Simulation summary

* BrCd2ClCs2F4 in I4mm, tetragonal, keeping the Rb2Cd2F4BrCl lattice: GGA-PBEsol lowest optical phonon frequency at Γ (imaginary shown as negative) 42.93 1/cm, direction-averaged optical dielectric constant 2.830, direction-averaged n(0) 1.682, birefringence (ne − no) 0.034
* Cu2Hf in P6/mmm, hexagonal, (0001) biaxial strain, ε = +1.5%: HSE lowest optical phonon frequency at Γ (imaginary shown as negative) 109.8 1/cm
* AlAs4GaIn4P2 in Cm, monoclinic, under biaxial strain of +1.5% in the (001) plane, other dimensions fixed: GGA-PBEsol lowest optical phonon frequency at Γ (imaginary shown as negative) 44.00 1/cm
* AgAuIn2 in Pm, monoclinic: SevenNet-0 (machine-learned potential) lowest optical phonon frequency at Γ (imaginary shown as negative) 35.42 1/cm
* MnRh in Pm-3m, +0.8% biaxial strain in the (110) plane: GGA-PBEsol lowest optical phonon frequency at Γ (imaginary shown as negative) 220.7 1/cm
* CdMg4Se6Zn in C2/m, monoclinic: Hartree-Fock lowest optical phonon frequency at Γ (imaginary shown as negative) -65.01 1/cm
* Ga4NiPt2Y in R-3m, rhombohedral: GGA-PBEsol lowest optical phonon frequency at Γ (imaginary shown as negative) 51.84 1/cm
* AsCuS in P-3m1, trigonal, (10-10) biaxial strain, ε = -2.4%: MACE-MPA-0 (machine-learned potential) lowest optical phonon frequency at Γ (imaginary shown as negative) 42.21 1/cm
* Sc3VO4Br4 in Fmm2, at 1.5 GPa: HSE06+D3(BJ) lowest optical phonon frequency at Γ (imaginary shown as negative) 56.06 1/cm
* AsF4 in P1, triclinic: HSE06+D3(BJ) lowest optical phonon frequency at Γ (imaginary shown as negative) 42.43 1/cm
* BaAgPO4 in I-4: GGA-PBEsol lowest optical phonon frequency at Γ (imaginary shown as negative) -37.84 1/cm, E_onset (α = 10 μm⁻¹) 5.471 eV, reflectivity at 589 nm 8.110 %, RI at 589 nm 1.796, imaginary refractive index (589 nm) 0.000, RI at 193 nm 2.065
* D022 Ni3Ta, (100) biaxial strain, ε = +2.4%: EAM (force field) lowest optical phonon frequency at Γ (imaginary shown as negative) 146.9 1/cm
* Ca2FP in Pmmn, orthorhombic, (001) biaxial strain, ε = +1%: r²SCAN lowest optical phonon frequency at Γ (imaginary shown as negative) 94.81 1/cm
* wurtzite CdS in P63mc, -2.25% uniaxial strain along [1-100]: Stillinger-Weber (force field) lowest optical phonon frequency at Γ (imaginary shown as negative) 96.15 1/cm